Simulation summary

HSE06 hybrid DFT run on tetragonal B2CS (I-42d), vacant C site (Va_C) (remark: further charges may be stable) finished: (2+/0) thermodynamic transition level above the valence band edge = 0.95 eV, (2+/0) thermodynamic transition level below the conduction band edge = 1.27 eV, acceptor ionization energy (0/−) = 1.87 eV, (0/−) thermodynamic transition level below the conduction band edge = 0.35 eV, (−/2−) thermodynamic transition level above the valence band edge = 2.15 eV, (−/2−) thermodynamic transition level below the conduction band edge = 0.07 eV
r2SCAN with HSE06 band edges run on hexagonal PdBaNaH3 (P63/mmc), vacant Na site (Va_Na) finished: (+/0) thermodynamic transition level above the valence band edge = 0.61 eV, donor ionization energy (+/0) = 1.73 eV, acceptor ionization energy (0/−) = 0.69 eV, (0/−) thermodynamic transition level below the conduction band edge = 1.66 eV
DD-RSH-CAM run on cubic lithium oxide (Fm-3m), vanadium substitutional on Li finished: (+/0) thermodynamic transition level above the valence band edge = 6.81 eV, donor ionization energy (+/0) = 2.30 eV, acceptor ionization energy (0/−) = 7.95 eV, (0/−) thermodynamic transition level below the conduction band edge = 1.17 eV
HSE06 hybrid DFT run on orthorhombic MgSrSi (Pnma), Li substitutional on Mg (Li_Mg) finished: acceptor ionization energy (0/−) = 0.00 eV, (0/−) thermodynamic transition level below the conduction band edge = 0.35 eV
PBE0 run on HfZrO4 (Pc), Ga on Hf's site next to Ta on Hf's site, an ordered alloy (remark: some electrons of Ga_Hf–Ta_Hf(-4) may be the host's own; the host may rearrange around Ga_Hf–Ta_Hf(-4)) finished: (2−/4−) thermodynamic transition level above the valence band edge = 5.68 eV
r2SCAN with HSE06 band edges run on orthorhombic ZnY2S4 (Pnma), N substitutional on S (N_S), site 4c at 0.41 0.25 0.27 finished: acceptor ionization energy (0/−) = 0.38 eV, (0/−) thermodynamic transition level below the conduction band edge = 3.00 eV
r2SCAN with HSE06 band edges run on MgZn3Se4 (I-42m), Se on Zn's site, site 2b at 0 0 0.5 finished: (−/2−) thermodynamic transition level above the valence band edge = 2.00 eV, (−/2−) thermodynamic transition level below the conduction band edge = 0.68 eV
HSE06 hybrid DFT run on triclinic C9H10N4S2 (P-1), Si substitutional on N (Si_N) finished: (+/0) thermodynamic transition level above the valence band edge = 1.34 eV, donor ionization energy (+/0) = 2.87 eV, acceptor ionization energy (0/−) = 2.47 eV, (0/−) thermodynamic transition level below the conduction band edge = 1.74 eV
HSE06 hybrid DFT run on triclinic ZrMg4N4 (P-1), Nb substitutional on Zr (Nb_Zr) finished: (+/0) thermodynamic transition level above the valence band edge = 2.38 eV, donor ionization energy (+/0) = 0.03 eV
r2SCAN meta-GGA run on monoclinic IGZO (P2/m), gallium–oxygen divacancy (Va_Ga–Va_O), an ordered alloy finished: acceptor ionization energy (0/−) = 0.53 eV
r2SCAN+rVV10 with HSE06 band edges run on orthorhombic Ba4SeS3 (Cmmm), Cl substitutional on S (Cl_S), site 4e at 0.25 0.25 0 (remark: further charges may be stable) finished: (+/0) thermodynamic transition level above the valence band edge = 2.96 eV, donor ionization energy (+/0) = 0.04 eV
r2SCAN with HSE06 band edges run on tetragonal lanthanum arsenate (I41/a), O self-interstitial (O_i) finished: (2+/+) thermodynamic transition level above the valence band edge = 1.18 eV, (2+/+) thermodynamic transition level below the conduction band edge = 5.09 eV, (+/0) thermodynamic transition level above the valence band edge = 1.34 eV, donor ionization energy (+/0) = 4.94 eV, (0/2−) thermodynamic transition level above the valence band edge = 3.12 eV, (0/2−) thermodynamic transition level below the conduction band edge = 3.15 eV